Nb2CuAl in I4/mmm was studied in MS-B86bl, where its unit cell volume equals 125.5 Å³, its number of formula units Z equals 2 and its volume per atom equals 15.68 Å³.

In2FeF4 in I4/mmm was studied in r²SCAN, where its unit cell volume equals 234.0 Å³ and its number of atoms in the cell equals 14.

Cu3 Ir1 Mg4 in No. 123 was studied in r²SCAN, where its unit cell volume equals 120.2 Å³ and its number of formula units Z equals 1.

In3 Rh1 in No. 62 was studied in MACE-MPA-0 (machine-learned potential), where its unit cell volume (Z = 4) equals 340.7 Å³.

Au5 In1 in No. 10 was studied in PET-OMat-S (machine-learned potential) (remark: doubtful), where its unit cell volume equals 111.4 Å³ and its number of atoms in the cell equals 6.

Al5 Co1 in No. 189 was studied in SCAN+rVV10, where its unit cell volume equals 85.04 Å³ and its number of atoms in the cell equals 6.

Mn5HgTe6 in P3m1 was studied in MACE-MPA-0 (machine-learned potential), where its unit cell volume (Z = 1) equals 407.9 Å³.

Within SevenNet-0 (machine-learned potential), Ge1 O6 Si2 in No. 21 is found to have a unit cell volume (18 atoms) of 268.1 Å³.

Within GFN1-xTB (tight binding), Ge3 Si5 in No. 35 is found to have a unit cell volume of 365.1 Å³ and a number of atoms in the cell of 16.

Sc4Co3Ru in P4/mmm was studied in r²SCAN, where its unit cell volume equals 126.1 Å³ and its number of formula units Z equals 1.

Within vdW-DF3-opt2, Ag1 Sn4 in No. 68 is found to have a unit cell volume of 513.8 Å³ and a number of formula units Z of 4.

Mo3 N4 Ta1 in No. 12 was studied in r²SCAN, where its unit cell volume equals 163.2 Å³ and its number of atoms in the cell equals 16.

Within MS2, rutile HfO₂ is found to have a unit cell volume of 74.09 Å³ and a number of formula units Z of 2.

Al4 Ni1 Zn1 in No. 123 was studied in r²SCAN, where its unit cell volume (6 atoms) equals 86.22 Å³.

Within MACE-MPA-0 (machine-learned potential), Al3 Cu1 Ge2 Sc2 Y1 in No. 38 is found to have a unit cell volume of 324.1 Å³ and a number of formula units Z of 2.

Within MACE-MPA-0 (machine-learned potential), Hf1 Sb1 Ti2 in No. 123 is found to have a unit cell volume (4 atoms) of 77.56 Å³.